Q: What does PBEsol give for AgGaTe2 [I-42d] (temperature: 300)?
A: The phonon contribution to the thermal conductivity along c at 300 K (Peierls–Boltzmann equation, GGA-PBEsol) is 2.47 W/m-K.
When it is measured, the thermal conductivity is 1 W/(m K) (chalcopyrite, 300 K).